| Crystal | Symmetry | Theory | Result |
|---|---|---|---|
| Ba4MgIn3 | P4/mmm | r2SCAN | mean Bader basin volume (Ba) 32.4 Å³; mean Bader basin volume (Mg) 39.2 Å³; mean Bader basin volume (In) 49.0 Å³ |
| La3GdO4Cl4 | Pmm2 | an estimate of Ce³⁺'s light (r2SCAN+U ΔSCF and a learned potential's force constants) | estimated Stokes shift of Ce³⁺ 0.67 eV; estimated width of each of Ce³⁺'s two emission bands at 300 K 324 meV |
| tetragonal RbMg4BiSb2 | P4/mmm | r2SCAN+rVV10 | field gradient Vzz (Rb) 0.37 ×10²¹ V/m²; field gradient's asymmetry (Rb) 0.00; quadrupole coupling size (Rb) 1.18 MHz; highest NQR line (Rb) 0.592 MHz; field gradient Vzz (Mg) -1.76 ×10²¹ V/m²; field gradient's asymmetry (Mg) 0.33 |
| monoclinic SrCrP2O7 | P21/c | r2SCAN+U | energy above hull 0.0 meV/atom; density 3.68 g/cm³ |